DFT results

FePt4 (space group I4/m) by r2SCAN -> strain at the best match to diamond(001) that keeps its symmetry 18.2 %, smallest cell that fits diamond(001) within 2% 152 Å², strain at the best simple match to diamond(001) that keeps its symmetry 18.2 %, strain at the best simple match to diamond(001) 15.7 %